Compound; Space group; System; Method; Result; measured
Mn3Co; P4/mmm; -; r²SCAN; "elastic stiffness C11 180 GPa; elastic stiffness C12 91.8 GPa; elastic stiffness C13 71.1 GPa; elastic stiffness C33 164 GPa; elastic stiffness C44 103 GPa; elastic stiffness C66 119 GPa"; -
TaPt5; C2/m; +3% biaxial strain in the (001) plane, other dimensions held; EAM (force field); lowest Γ-point phonon frequency excluding acoustic modes (imaginary reported as negative) 45.87 cm^-1; -
ordered CaSn₀.₅Si₀.₅O₃; C2/m; -; WC; electron band mass 0.40 m₀; -
ordered Mg₀.₈Zn₀.₂Se; Cmc2₁; -; r2SCAN+rVV10; "shear modulus 18 GPa; E-modulus 49 GPa"; -
Hf₂Zr₃NbN₆; P-62m; -; GGA-PBEsol; "lowest Γ-point phonon frequency excluding acoustic modes (imaginary reported as negative) 154.7 cm^-1; phonon contribution to the basal-plane electrical resistivity at 300 K 40.24 μΩ cm; ρc (phonon-limited, 300 K) 8.501 μΩ cm; electron-phonon coupling strength λ 0.391; average distance an electron travels between collisions at 300 K 7.420 nm"; -
YTiGe; I4/mmm; -; r²SCAN; "Y atomic magnetic moment μ(Y) 0.23 μ_B; Ti atomic magnetic moment μ(Ti) 0.99 μ_B; Ge atomic magnetic moment μ(Ge) -0.08 μ_B"; -
theta-tantalum mononitride; -; -; r²SCAN; enthalpy of formation -1.35 eV atom⁻¹; TaN (phase not stated): formation enthalpy -58.2 kcal/mol (298 K)
GdMn3V4O12; R-3; -; HSE; "maximum absolute local magnetic moment on Gd (atomic-sphere integration) 6.98 μ_B; maximum absolute local magnetic moment on Mn (atomic-sphere integration) 3.57 μ_B; maximum absolute local magnetic moment on V (atomic-sphere integration) 1.48 μ_B"; -
Rb2NaLiTe2; P-4m2; -; GGA-PBEsol; bulk modulus B 19 GPa; -
LiBeN; P2₁/c; substitutional sulfur on the nitrogen site, in the growth that favours it most; r2SCAN with HSE06 band edges; formation energy in the +1 charge state with the Fermi level at the valence band maximum 0.68 eV; -
ordered Mg₀.₅Cd₀.₅S₀.₅Se₀.₅; P3m1; +3% biaxial strain in the (0001) plane, other dimensions held; GGA-PBEsol; "E(ε) − E(0) 16.43 meV atom⁻¹; mean biaxial stress (tension positive) 3.255 GPa"; -
PdCoNi₂Ge₂; P-6m2; -; rVV10; enthalpy of formation -0.09 eV atom⁻¹; -
Ti₄Zn₅Al₂; P2/m; -; r²SCAN; "mean Bader atomic volume of titanium 12.4 Å3; mean Bader atomic volume of zinc 17.9 Å3; mean Bader atomic volume of aluminum 16.4 Å3"; -
Rb2K3TlBr6; C2/m; -; r2SCAN+rVV10; "formation energy relative to the convex hull 9 meV atom⁻¹; cohesive energy 3.11 eV atom⁻¹; mass density 3.66 g/cm³; formation energy per atom including spin-orbit coupling -1.785 eV atom⁻¹"; -
tetragonal BiOI(001) on top of orthorhombic Ag₂SeO₄(011); -; -; r2SCAN+rVV10; "work of separation W_sep 0.39 J m⁻²; shortest nearest-neighbor distance across the interface 2.85 angstrom; interface dipole -0.98 eV"; -
potassium pentafluorotellurate(IV) (KTeF₅); Pbcm; -; HSE; theoretical energy gap 6.88 eV; -